Simulation summary

crystal & space group & system & method & remark & result \\
\hline
BaNb2O6 (barium metaniobate) & Amm2 & - & r²SCAN & without LO-TO splitting & highest Γ-point phonon frequency 847 cm⁻¹ \\
Na4NiF6 & R-3c & - & r²SCAN+U & - & onset of opposite-spin states below the top of the valence band 0.11 eV; absolute difference between majority- and minority-spin CBM energies 0.10 eV \\
ordered MgSe0.125Te0.875 & Pmm2 & +4.5% strain along [010], no Poisson relaxation & r²SCAN & - & average electron effective mass 0.21 m_e \\
BaYInO4 & P21/c & - & r²SCAN & - & E_form -2.88 eV per atom \\